| formula | space group | system | theory | result |
|---|---|---|---|---|
| Zn2TeSe | Cm | electrons | r2SCAN + spin-orbit coupling | maximum S²σ/τ at 300 K 1.4 ×10¹⁰ W/(m K² s); maximum S²σ/τ at 600 K 4.4 ×10¹⁰ W/(m K² s); maximum S²σ/τ at 900 K 12 ×10¹⁰ W/(m K² s) |
| GaTiSbO6 | P4_2nm | hole carriers | r2SCAN + spin-orbit coupling | S (600 K, doping 1e+18 cm⁻³) 641 μV/K; S (600 K, doping 1e+19 cm⁻³) 443 μV/K; S (600 K, doping 1e+20 cm⁻³) 250 μV/K; S (600 K, doping 1e+21 cm⁻³) 89 μV/K |
| CoNi6Pt5 | Immm | - | DFT (r2SCAN) | principal EFG component Vzz at the Co site -2.54 ×10²¹ V/m²; magnitude of CQ(Co) 25.8 MHz |
| Mo in Pt at 700 K | - | - | DFT (r2SCAN) | free energy of grain boundary segregation 0.051 eV; segregation energy at the most favourable site -0.272 eV; volume increase per atom of solute in solid solution -0.402 Å^3 |
| Co2FePdSe6 | R3 | - | DFT (r2SCAN) | Co-3d N(EF) per eV per Co atom 0.61; Fe-3d N(EF) per eV per Fe atom 1.48; Pd-4d N(EF) per eV per Pd atom 0.25; Se-4p N(EF) per eV per Se atom 0.38 |
| Ta7In | Cmmm | - | DFT (r2SCAN) | principal EFG component Vzz at the In site -4.76 ×10²¹ V/m²; ηQ(In) 0.84; magnitude of CQ(In) 88.9 MHz; frequency of the uppermost In NQR line 13.9 MHz |
| In3Al2AsSb4 | R3m | - | r2SCAN+SOC | E_f -0.28 eV per atom |
| ZrPtCu2 | Cmcm | - | DFT (PBEsol) | lowest zone-center optical phonon frequency (negative if imaginary) 78.68 cm-1 |